Calculated properties

A pair made of a Sr substitutional on Hf and a La substitutional on Hf in ferroelectric orthorhombic HfO2 was studied in DFT (r2SCAN), where its metastable transition level above valence band (-1/-2) equals 0.56 eV.